{"compound": "Mg6ZrO8", "space_group": "Fm-3m", "method": "HSE06", "average volume per atom [A^3/atom]": 10.5}
{"compound": "CsMnCl3", "space_group": "R-3m", "system": "at 300 K", "method": "r2SCAN+U+rVV10", "phonon frequency below which 50% of the heat is carried for a grain size of 100 nm [cm⁻¹]": 36, "phonon frequency below which 90% of the heat is carried for a grain size of 100 nm [cm⁻¹]": 164}